When UAg2Ca2S6 (C2/m) is calculated with r2SCAN+rVV10 shifted to the HSE06 gap, the refractive index n at 26° from [100] (λ = 589 nm) is 2.90, the n (E ∥ b, λ = 589 nm) is 3.18 and the principal refractive index at 589 nm (axis inclined 12° to c) is 3.67. When GaLa4Se2S (P2/m) is calculated with r2SCAN+rVV10, the Vzz(Ga) is 4.40 ×10²¹ V/m², the EFG asymmetry parameter η at the Ga site is 0.01, the abs(CQ) for Ga is 18.2 MHz, the Ga NQR frequency ν_NQR (highest line) is 9.10 MHz, the Vzz(S) is -1.16 ×10²¹ V/m² and the EFG asymmetry parameter η at the S site is 0.54. We ran r2SCAN+rVV10 on RhCrTe4 (P2/m) and found that its C11 is 50.8 GPa, its C12 is 35.4 GPa, its C13 is 34.9 GPa, its C22 is 97.6 GPa, its C23 is 38.4 GPa and its C33 is 86.3 GPa. When holes in RbSn2Cl5 (I4/mcm) is calculated with HSE06 + spin-orbit coupling, the absolute Seebeck coefficient S(T = 300 K) at doping level N = 1e+18 cm⁻³ is 667 uV/K, the absolute Seebeck coefficient S(T = 300 K) at doping level N = 1e+19 cm⁻³ is 469 uV/K, the absolute Seebeck coefficient S(T = 300 K) at doping level N = 1e+20 cm⁻³ is 272 uV/K and the absolute Seebeck coefficient S(T = 300 K) at doping level N = 1e+21 cm⁻³ is 83 uV/K. We ran HSE06 on Cu2CrS4 (P-42m) and found that its calculated energy band gap is 1.1 eV. When Ag substituting for Ni (5-fold site) in La2PtNi3As4 (C222) (1 in 9) is calculated with r2SCAN+rVV10, the substitution energy is 1.3 eV. When the 119Sn Mössbauer spectrum of SnZn2Rb2Te4 (C2/m) is calculated with r2SCAN+rVV10, the isomer shift at Sn nuclei (CaSnO3 or SnO2 standard) is 3.77 mm/s, the QS(Sn) is -0.86 mm/s, the Vzz(Sn) is 10.4 ×10²¹ V/m² and the EFG asymmetry parameter η at the Sn site is 0.04. When AgGeBO4 (I-4) is calculated with r²SCAN, the largest linear electro-optic coefficient is 1.33 pm/V, the largest product of the cubed refractive index and the Pockels coefficient is 8.19 pm/V and the maximum electro-optic figure of merit n³r/ε (ε along the field) is 1.10 pm/V. We ran HSE06 on WRaF6 (R-3m) and found that its calculated largest gap near EF is 5.637 eV and its calculated gap between the highest occupied and lowest unoccupied levels is 1.567 eV. When ZnBaGeSe4 (Ama2) is calculated with r2SCAN+rVV10, the electron band mass is 0.43 m_e. When SrBr2O6 (P21) is calculated with r²SCAN, the static dielectric constant is 6. We ran r²SCAN on a random alloy of Si2.611Te0.389N4 (P63/m) (remark: The cell didn't keep the structure that is given, since its atoms moved up to 1.3 Å from their sites, so its values are those of a distorted form) and found that its formation energy from the elements is -0.8 eV/atom. We ran r²SCAN on TiAlCa2O5 (Ima2) and found that its bulk modulus K is 145 GPa. We ran r²SCAN on BaZnSi3O8 (P-1) and found that its mean Bader basin volume V_Bader of Ba is 25.8 Å3, its mean Bader basin volume V_Bader of Zn is 11.4 Å3, its mean Bader basin volume V_Bader of Si is 2.8 Å3 and its mean Bader basin volume V_Bader of O is 17.8 Å3. When Si migration by the interstitial mechanism in Y2O3 (bixbyite, charge +4) is calculated with RPA+ on HSE06's orbitals (remark: this method missed its lab check), the migration energy barrier for 3D percolation is 3.01 eV. When SmHS (P-6m2) is calculated with HSE06 (remark: 4f levels left out), the calculated min. direct gap is 3.06 eV. When Ti6SiAs2 (P-62m) is calculated with r²SCAN, the C11 is 268 GPa, the C12 is 110 GPa, the C13 is 86.4 GPa, the C33 is 232 GPa and the C44 is 91.9 GPa. We ran rMS-RPBEl on CoPrC2 (Cc) and found that its magnetic moment is 0.5 μ_B/atom. We ran r²SCAN on Au2Pd2Sr3Ge4 (Immm) and found that its L* is 79, its a* coordinate in CIELAB color space is -3, its colour coordinate b* is 8 and its C* (CIELAB color) is 8. We ran r²SCAN on AgAs3O8 (C2/m) and found that its position of the strongest infrared absorption band is 713 cm⁻¹, its highest infrared intensity among the vibrational modes is 1930 km/mol, its combined IR intensity of all vibrational modes is 7644 km/mol and its wavenumber of the highest-lying longitudinal polar phonon is 970 cm⁻¹. We ran PBEsol+DMFT at 600 K with a fixed double counting, paramagnetic on GaFe9 (P4/mmm) (double counting: fixed, bands: pbesol, kelvin: 600) and found that its energy gap from paramagnetic DMFT is 0.0 eV, its largest long-time local moment (z component, paramagnetic DMFT) is 2.10 μB and its maximum instantaneous local moment along a single axis (DMFT) is 2.50 μB. When NaAsS2 (P21/c) (300 K) is calculated with r²SCAN, the lattice thermal conductivity (kL) is 2.0 W/m·K, the monoisotopic lattice thermal conductivity is 2.0 W/m·K, the lattice thermal conductivity at a grain size of 100 nm is 1.6 W/m·K, the phononic thermal diffusivity is 1.2 mm²/s, the isochoric heat capacity per unit volume is 1.61 MJ/(m³ K) and the heat-capacity-weighted phonon–phonon linewidth in per cent of frequency is 3.2. When SnGa3Ba4 (Pmm2) is calculated with r²SCAN, the magnetic moment is 0.2 μ_B/atom. When Ba5SbP2 (I4/mcm) is calculated with HSE06, the calculated min. direct gap is 0.25 eV. We ran r²SCAN on a dilute Co solute in W2C (P-31m) (remark: it replaces W; with a chemical potential of 0.0 eV for the replaced atom) and found that its ΔH_sol (elemental solute reference) is 0.78 eV. When the He_i defect in ZnHf3N (Cmcm) is calculated with r²SCAN, the He–host binding energy for a single guest atom is -2.79 eV, the V(host + one He atom) − V(host) is 4.5 Å3 and the change in total magnetization of the cell upon insertion of one He atom is 0.00 μB. When the Li_Zn defect in WZn2O4 (C2/c) (under the most favorable growth conditions for the defect) is calculated with r2SCAN with HSE06 band edges, the energy of defect formation with the Fermi level at the gap centre is 0.80 eV. When C6H12N2O4Sn (C2/c) is calculated with r2SCAN+rVV10 (remark: doubtful), the electron band mass is 7.32 m_e. When Zn2ZrSb (I-4m2) is calculated with GGA-PBEsol, the frequency of the lowest Γ-point optical mode (negative values denote imaginary frequencies) is 80.19 cm⁻¹, the 300 K lattice-scattering resistivity in the basal plane is 20.78 μΩ-cm, the phonon-limited resistivity along the c axis at 300 K is 33.60 μΩ-cm, the electron-phonon coupling constant λ is 0.334 and the electronic mean free path ℓ at 300 K is 7.710 nm. When the In_Bi defect in perovskite InBiO3 (Pna21) is calculated with r2SCAN with HSE06 band edges (remark: further charges may be stable), the zero-phonon line energy E_ZPL for capture of a hole by the defect with charge -2 is 2.98 eV, the relaxation energy E_rel (hole capture, initial charge -2) is 1.02 eV, the mean phonon energy Eph for capture of a hole by the -2 charge state is 42 meV, the Huang–Rhys factor S (lower bound, hole capture, q = -2) is 24.5, the classical activation energy for non-radiative capture of a hole by the defect with charge -2 is 0.94 eV and the free-to-bound emission peak (radiative hole capture, initial q = -2) is 1.96 eV. When the 193Ir Mössbauer spectrum of IrNi9Ge2 (P4/mmm) is calculated with r²SCAN, the Ir IS vs. Ir metal is 0.94 mm/s. We ran GGA-PBEsol on TaSi3Ge4 (Pm) (remark: without LO-TO splitting) and found that its highest Γ-point phonon frequency is 438 cm⁻¹.